DFT results

With r2SCAN+SOC, we obtain for FeNi2Pt in I-4m2 an anisotropy field of 5.5 T, a dimensionless magnetic hardness (κ) of 1.52, a BH_max limit of 279 kJ/m³ and a spin magnetization of 1.18 T. With r2SCAN+SOC, we obtain for Fe2Rh3Si in Cmmm an anisotropy field of 0.20 T, a dimensionless magnetic hardness (κ) of 0.28, a BH_max limit of 157 kJ/m³ and a spin magnetization of 1.21 T.